{"formula": "CaY2Ag2", "sg": "P4/mbm", "xc": "DFT-r2SCAN", "E_above_hull [meV/atom]": 55, "cohesive energy per atom [eV per atom]": 3.42, "N(EF) [per eV per atom]": 1.07, "bare electronic specific heat coefficient γ [mJ/(mol K²)]": 12.60, "density ρ [g/cm^3]": 5.34}
{"formula": "hexagonal Ga4Al3", "sg": "No. 176", "xc": "DFT-r2SCAN", "E_above_hull [meV/atom]": 152, "cohesive energy per atom [eV per atom]": 3.01, "N(EF) [per eV per atom]": 0.36, "bare electronic specific heat coefficient γ [mJ/(mol K²)]": 5.88, "density ρ [g/cm^3]": 4.58}
{"formula": "body-centered cubic Ag", "xc": "DFT-r2SCAN", "E_above_hull [meV/atom]": 30, "cohesive energy per atom [eV per atom]": 2.84, "N(EF) [per eV per atom]": 0.27, "bare electronic specific heat coefficient γ [mJ/(mol K²)]": 0.64, "density ρ [g/cm^3]": 10.29, "experimental value": "Ag (Fm-3m): cohesive energy = 2.9492 eV per atom (enthalpy of atomization at 298 K), Sommerfeld coefficient = 0.646 mJ/(mol K²) (low-temperature specific heat); Ag (phase not stated): density = 10.5 g/cm³ (293 K, cubic)"}
{"formula": "hexagonal Ca3AuSn3Ge2", "sg": "No. 189", "xc": "DFT-r2SCAN", "E_above_hull [meV/atom]": 69, "cohesive energy per atom [eV per atom]": 3.59, "N(EF) [per eV per atom]": 0.37, "bare electronic specific heat coefficient γ [mJ/(mol K²)]": 7.92, "density ρ [g/cm^3]": 6.13, "formation energy with SOC [eV per atom]": -0.569}
{"formula": "monoclinic Sc6P5Se", "sg": "No. 12", "xc": "DFT-r2SCAN", "E_above_hull [meV/atom]": 0.0, "cohesive energy per atom [eV per atom]": 5.40, "N(EF) [per eV per atom]": 0.17, "bare electronic specific heat coefficient γ [mJ/(mol K²)]": 4.9, "density ρ [g/cm^3]": 3.66}
{"formula": "tetragonal FeRh5Pt4", "sg": "No. 123", "xc": "DFT-r2SCAN", "E_above_hull [meV/atom]": 76, "cohesive energy per atom [eV per atom]": 5.51, "N(EF) [per eV per atom]": 1.47, "bare electronic specific heat coefficient γ [mJ/(mol K²)]": 34.6, "density ρ [g/cm^3]": 15.77, "formation energy with SOC [eV per atom]": -0.061}
{"formula": "Fe21Al2B6", "sg": "Fm-3m", "xc": "DFT-r2SCAN", "E_above_hull [meV/atom]": 44, "cohesive energy per atom [eV per atom]": 5.07, "N(EF) [per eV per atom]": 0.60, "bare electronic specific heat coefficient γ [mJ/(mol K²)]": 40.9, "density ρ [g/cm^3]": 7.05}
{"formula": "ErRhGe", "sg": "Pnma", "xc": "DFT-r2SCAN", "E_above_hull [meV/atom]": 0.0, "N(EF) [per eV per atom]": 0.37, "bare electronic specific heat coefficient γ [mJ/(mol K²)]": 2.64, "density ρ [g/cm^3]": 10.43}
{"formula": "tetragonal ScMgSn4", "sg": "No. 140", "xc": "DFT-r2SCAN", "E_above_hull [meV/atom]": 118, "cohesive energy per atom [eV per atom]": 3.31, "N(EF) [per eV per atom]": 0.54, "bare electronic specific heat coefficient γ [mJ/(mol K²)]": 7.62, "density ρ [g/cm^3]": 5.98, "formation energy with SOC [eV per atom]": -0.185}
{"formula": "trigonal Y2RhZn6", "sg": "No. 164", "xc": "DFT-r2SCAN", "E_above_hull [meV/atom]": 57, "cohesive energy per atom [eV per atom]": 2.94, "N(EF) [per eV per atom]": 0.57, "bare electronic specific heat coefficient γ [mJ/(mol K²)]": 12.15, "density ρ [g/cm^3]": 7.14}
{"formula": "monoclinic Zr4Ti2C3Sb3", "sg": "No. 15", "xc": "DFT-r2SCAN", "E_above_hull [meV/atom]": 68, "cohesive energy per atom [eV per atom]": 6.05, "N(EF) [per eV per atom]": 0.53, "bare electronic specific heat coefficient γ [mJ/(mol K²)]": 15.0, "density ρ [g/cm^3]": 7.01, "formation energy with SOC [eV per atom]": -0.836}
{"formula": "orthorhombic LaYNi2", "sg": "No. 38", "xc": "DFT-r2SCAN", "E_above_hull [meV/atom]": 16, "cohesive energy per atom [eV per atom]": 4.64, "N(EF) [per eV per atom]": 0.69, "bare electronic specific heat coefficient γ [mJ/(mol K²)]": 6.52, "density ρ [g/cm^3]": 6.74}
{"formula": "η6-Cu5Sn4", "xc": "DFT-r2SCAN", "E_above_hull [meV/atom]": 27, "cohesive energy per atom [eV per atom]": 3.59, "N(EF) [per eV per atom]": 0.32, "bare electronic specific heat coefficient γ [mJ/(mol K²)]": 6.75, "density ρ [g/cm^3]": 8.37, "formation energy with SOC [eV per atom]": 0.030}
{"formula": "KAuIn3", "sg": "I4mm", "xc": "DFT-r2SCAN", "E_above_hull [meV/atom]": 12, "cohesive energy per atom [eV per atom]": 2.60, "N(EF) [per eV per atom]": 0.44, "bare electronic specific heat coefficient γ [mJ/(mol K²)]": 5.25, "density ρ [g/cm^3]": 6.95, "formation energy with SOC [eV per atom]": -0.309}
{"formula": "Mn3OF5", "sg": "C2/m", "xc": "r2SCAN+U", "E_above_hull [meV/atom]": 41, "N(EF) [per eV per atom]": 0.22, "bare electronic specific heat coefficient γ [mJ/(mol K²)]": 4.59, "density ρ [g/cm^3]": 4.12}
{"formula": "cubic NiRh7", "sg": "No. 225", "xc": "DFT-r2SCAN", "E_above_hull [meV/atom]": 18, "cohesive energy per atom [eV per atom]": 5.32, "N(EF) [per eV per atom]": 1.07, "bare electronic specific heat coefficient γ [mJ/(mol K²)]": 20.24, "density ρ [g/cm^3]": 12.01}